Task: estimate the r2SCAN meta-GGA result for the TaNb2O6(1 0 0) surface (P21/c).
Answer: surface energy per unit area 1.24 J m⁻²

Task: estimate the DFT (PBEsol) result for Fe5Ge (P-3m1).
Answer: Drude plasma energy ħω_p in the majority-spin channel 2.6 eV, minority-spin plasma energy 2.2 eV, minority-spin DOS at EF 0.52 per eV per atom and EPC constant λ for minority-spin electrons 0.45

Q: What does r2SCAN with HSE06 band edges give for Ni substituting for Ga in Bi25GaO39 (P1) (growth conditions most conducive to defect formation)?
A: The formation energy (charge -3, Fermi level at VBM) is 9.24 eV.

Task: estimate the r2SCAN+rVV10 with HSE06 band edges result for the InGaZnO4(11-20) (R3m)/CuPN2(100) (I-42d) heterointerface.
Answer: VBM of InGaZnO4 relative to CuPN2 -1.65 eV and CBM of InGaZnO4 relative to CuPN2 -1.96 eV

Task: estimate the TASK result for MgCdSeTe (Cc).
Answer: electron effective mass m* 0.23 m0

Task: estimate the r2SCAN meta-GGA result for Mg3Pt7 (C2/m).
Answer: ρλ along the worst axis 21.4 ×10⁻¹⁶ Ω m²

Q: What does r2SCAN meta-GGA give for CaInSiH (P3m1)?
A: The hole effective mass (harmonic mean over directions) is 0.534 m0.

Q: What does r2SCAN meta-GGA give for the (0 1 0) face of BiScO3 (bismuth scandium oxide) (C2/m) (outermost layer BiScO3, subsurface BiScO3)?
A: The computed surface band gap is 2.54 eV.